First-principles data

Q: What does r²SCAN give for Ag4Br7ClZn2 (P-43m)?
A: The unit cell volume is 1464 Å³ and the number of atoms in the cell is 56.

Task: estimate the PET-OMAD-S (machine-learned potential) result for BiGaGeSe4 (I-4m2).
Answer: unit cell volume (14 atoms) 334.0 Å³ and volume per atom 23.85 Å³

Q: What does r2SCAN+D4 give for As3Y4 (R-3m)?
A: The unit cell volume (hexagonal axes) is 558.8 Å³ and the number of formula units Z is 3.

Task: estimate the SevenNet-0 (machine-learned potential) result for Al2Au2SSe3 (P1).
Answer: unit cell volume 175.2 Å³ and number of formula units Z 1